Simulation summary

Within DFT-r2SCAN, Ti₄In₂CO [P3̄m1] is found to have a cell volume V of 117.2 Å³ and a number of formula units Z of 1.

Within DFT-r2SCAN, Be₃B₂ [R3̄c] is found to have a cell volume V (hexagonal axes, 30 atoms) of 230.1 Å³.